DFT results

C12H18N4Se2 (space group C2/c); r²SCAN+rVV10; mean Bader basin volume (C) 9.0 Å³; mean Bader basin volume (H) 6.1 Å³; mean Bader basin volume (N) 10.5 Å³; mean Bader basin volume (Se) 37.2 Å³
MnFe2CoP2 (space group Pmc21); r2SCAN; mean Bader basin volume (Mn) 9.7 Å³; mean Bader basin volume (Fe) 10.0 Å³; mean Bader basin volume (Co) 10.0 Å³; mean Bader basin volume (P) 13.7 Å³
Ce4WO10 (space group I4/m); r²SCAN+U; mean Bader basin volume (Ce) 14.8 Å³; mean Bader basin volume (W) 11.7 Å³; mean Bader basin volume (O) 12.0 Å³
Pt$_{2}$NiIn (space group I4/mmm); r2SCAN; mean Bader basin volume (Pt) 18.3 Å³; mean Bader basin volume (Ni) 11.2 Å³; mean Bader basin volume (In) 13.2 Å³
Na3Ag2Br5 (space group I4/mmm); r²SCAN+rVV10; mean Bader basin volume (Na) 9.2 Å³; mean Bader basin volume (Ag) 20.4 Å³; mean Bader basin volume (Br) 35.5 Å³
La$_{2}$ZrPt$_{3}$Ge$_{4}$ (space group P-4m2); r2SCAN; mean Bader basin volume (La) 21.6 Å³; mean Bader basin volume (Zr) 15.4 Å³; mean Bader basin volume (Pt) 24.3 Å³; mean Bader basin volume (Ge) 18.1 Å³
double perovskite Sr$_{2}$InTaO$_{6}$; r2SCAN; mean Bader basin volume (Sr) 16.1 Å³; mean Bader basin volume (In) 11.1 Å³; mean Bader basin volume (Ta) 8.8 Å³; mean Bader basin volume (O) 13.7 Å³
InGeF7 (space group P21); r2SCAN; mean Bader basin volume (In) 10.7 Å³; mean Bader basin volume (Ge) 5.4 Å³; mean Bader basin volume (F) 13.2 Å³
Hg$_{4}$CdF$_{12}$ (space group I4/mmm); r2SCAN; mean Bader basin volume (Hg) 17.5 Å³; mean Bader basin volume (Cd) 13.8 Å³; mean Bader basin volume (F) 15.1 Å³
AcIr3Ge2 (space group P6/mmm); r2SCAN; mean Bader basin volume (Ac) 22.3 Å³; mean Bader basin volume (Ir) 20.2 Å³; mean Bader basin volume (Ge) 13.1 Å³
KGdBeF$_{6}$ (space group P2$_{1}$/m); r2SCAN; mean Bader basin volume (K) 19.3 Å³; mean Bader basin volume (Gd) 13.5 Å³; mean Bader basin volume (Be) 1.3 Å³; mean Bader basin volume (F) 14.5 Å³
Mg5Rh6Si (space group Cmmm); r2SCAN; mean Bader basin volume (Mg) 5.0 Å³; mean Bader basin volume (Rh) 22.3 Å³; mean Bader basin volume (Si) 11.6 Å³